Simulation summary

At the r2SCAN meta-GGA level, BiMgO3 (space group R-3) shows a wavenumber of the highest-lying longitudinal polar phonon of 632 cm⁻¹.
According to r2SCAN meta-GGA, Th3P4 (space group I-43d) has a wavenumber of the highest-lying longitudinal polar phonon of 292 cm⁻¹.
At the r²SCAN+U and HSE06 level, Mn2(PO4)Cl (space group Pna2_1) shows a wavenumber of the highest-lying longitudinal polar phonon of 1104 cm⁻¹.
According to r²SCAN and r²SCAN+rVV10, Th3Bi4 (space group I-43d) has a wavenumber of the highest-lying longitudinal polar phonon of 131 cm⁻¹.